Simulation summary

HSE06+BSE gives Ca4Al6O13 (I-43m) a binding energy E$_{b}$ of the lowest-energy direct exciton of 0.965 eV, a lowest dipole-allowed exciton energy of 4.601 eV and a 589 nm refractive index with excitonic contributions included of 1.689.